Te (space group Pm-3m)
functional: SevenNet-0 (machine-learned potential)
volume of the unit cell (1 atom): 32.74 Å³
volume per atom: 32.74 Å³

beta-NaS
functional: PBEsol
volume of the unit cell: 172.8 Å³
number of atoms in the cell: 8